Calculated properties

SrIrIn3Ga (No. 51) / r2SCAN meta-GGA / reflectance (450 nm) 56 % / reflectance (550 nm) 59 % / reflectance (633 nm) 60 % / reflectance (650 nm) 60 %
HfZrSSe3, neutral Se vacancy (site 1 of 3) in a sheet, 48-atom cell / vdW-DF-C09 (remark: doubtful) / work function 5.09 eV
Ca2VCl6 (No. 12), scheme: MBD-FI, parts: layers / HSE06 without dispersion (on r²SCAN+U+rVV10's structures) / exfoliation energy in HSE06 without a dispersion term -1.6 meV/Å²
Ge3As2Te6 (No. 166) / r²SCAN+rVV10 / bulk over shear modulus 1.39 / longitudinal sound speed 3.57 km/s / transverse sound speed 2.16 km/s / mean sound speed 2.39 km/s / Debye temperature 237 K / minimum lattice thermal conductivity 0.49 W/(m K)
La2Cu3Ga (No. 69) / r2SCAN meta-GGA / electrons per atom (filled shells, Ga 4s) 1.3 / band centre from the Fermi level (filled shells, Ga 4s) -6.30 eV / electrons per atom (filled shells, Ga 4p) 2.5 / band centre from the Fermi level (filled shells, Ga 4p) -1.82 eV
NdCdPO (No. 166) / HSE06 hybrid DFT (remark: 4f levels left out) / calculated band gap 1.93 eV
Rb4CuAuP2 (C2/m) / r²SCAN+rVV10 / quadrupole coupling size (Cu) 52.4 MHz / highest NQR line (Cu) 26.2 MHz / field gradient Vzz (P) 3.30 ×10²¹ V/m² / field gradient's asymmetry (P) 0.11
Sc4MgRu (No. 123), 99Ru Mössbauer resonance / r2SCAN meta-GGA / isomer shift against Ru metal (Ru) -0.07 mm/s / quadrupole coupling (Ru) 0.18 mm/s / field gradient Vzz (Ru) 2.30 ×10²¹ V/m² / field gradient's asymmetry (Ru) 0.00
ordered Cd0.2Hg0.4Zn0.4Se (No. 119) / Stillinger-Weber (force field) / bulk modulus 57 GPa
SrNi2Rh (No. 166) / r2SCAN meta-GGA / colour CIELAB (L*) 80 / colour CIELAB (a*) 1 / colour CIELAB (b*) 3 / colour CIELAB (C*) 3
ordered Mg0.5Cd0.5O (No. 8), iron atom occupying a magnesium lattice site, 2a position with (x, y, z) = (0.26, 0, 0.76) / r²SCAN with HSE06 band edges (remark: further charges may be stable; Its formation energy is below zero at every Fermi level, so either the crystal takes up this defect in bulk, or a competing phase that would limit it isn't listed) / transition level below conduction band (+2/+1) 2.38 eV
Co3Ni4Ir (No. 12) / r2SCAN meta-GGA / sizes of spin moments (with spin-orbit coupling, Ni) 0.80 μB / sizes of spin moments (with spin-orbit coupling, Ir) 0.53 μB / net spin moment (with spin-orbit coupling) 8.95 μB per formula unit
C28H16Cu2FeN12 (No. 2) / r²SCAN+rVV10 / energy above hull 283 meV/atom / cohesive energy 5.36 eV/atom / density 1.80 g/cm³
MgZr4InN2 (No. 187) / r2SCAN meta-GGA / quadrupole coupling size (In) 466 MHz / highest NQR line (In) 77.7 MHz / field gradient Vzz (N) -0.32 ×10²¹ V/m² / field gradient's asymmetry (N) 0.00 / quadrupole coupling size (N) 0.156 MHz / highest NQR line (N) 0.117 MHz
B2 RhAl (Pm-3m) / MS-PBEl / volume 13.3 Å³/atom
SrMg(SO4)2 (R-3), holes / HSE06+SOC (remark: The holes are so heavy that they may hop rather than move in bands, which the calculation assumes) / highest power factor over relaxation time (300 K) 17 ×10¹⁰ W/(m K² s) / highest power factor over relaxation time (600 K) 23 ×10¹⁰ W/(m K² s) / highest power factor over relaxation time (900 K) 23 ×10¹⁰ W/(m K² s)
PrInO3 (Pnma), O vacancy, site 8d at 0.2 0.56 0.69 / r²SCAN with HSE06 band edges (remark: further charges may be stable) / emission width at 300 K (hole capture at charge +1) 0.57 eV
Ni2CoAl (No. 139) / r2SCAN meta-GGA / bulk modulus 191 GPa
low quartz (silicon dioxide), sulfur atom occupying an oxygen lattice site / HSE06 hybrid DFT (remark: S_O(+2) may not be converged; the host may rearrange around S_O(+2)) / transition level above valence band (+2/+1) 0.05 eV / transition level below conduction band (+2/+1) 7.74 eV
WMo2Se2S4 (No. 187) / r²SCAN+rVV10 / electron density of states mass 2.3 m_e / effective density of conduction states at 300 K 8.9e+19 per cm³ / distance to the next conduction band 0.00 eV / hole mass 0.84 m_e / hole density of states mass 1.9 m_e / effective density of valence states at 300 K 6.6e+19 per cm³
Zr3Zn4Se (No. 140), sulfur atom occupying a selenium lattice site, on 1 of 4 sublattice sites / r2SCAN meta-GGA / lattice constant a 7.369 Å / lattice constant c 10.25 Å / mean distance from the doped site to its 6 nearest neighbours 2.628 Å / change in volume per atom -0.898 %
Lu3Mn3Ga2Si (P-62m) / r2SCAN meta-GGA / electrons per atom (filled shells, Ga 4s) 1.1 / band centre from the Fermi level (filled shells, Ga 4s) -6.58 eV / electrons per atom (filled shells, Ga 4p) 2.7 / band centre from the Fermi level (filled shells, Ga 4p) -1.96 eV / electrons per atom (filled shells, Si 3p) 3.4 / band centre from the Fermi level (filled shells, Si 3p) -3.16 eV
praseodymium oxysulfide (Pr2O2S) (No. 164) / HSE06 hybrid DFT / net magnetic moment 0.80 μB/atom
TlBi2(0001) slab (No. 191), outermost layer Tl, subsurface 2 Bi / r²SCAN+rVV10 / work function 3.44 eV